{"compound": "C10H12CuN2O8S2", "space_group": "P21/c", "method": "r2SCAN+rVV10", "hole mass (along c) [m_e]": 3.8, "hole mass (along b) [m_e]": 26}